{"formula": "La5Zn4Ge", "sg": "P4/mmm, tetragonal", "xc": "r2SCAN meta-GGA", "formation energy from the elements [eV/atom]": -0.41}
{"formula": "Pb2In3SbS8", "sg": "R3m, rhombohedral", "xc": "r²SCAN+rVV10", "average volume per atom [A^3/atom]": 26.9}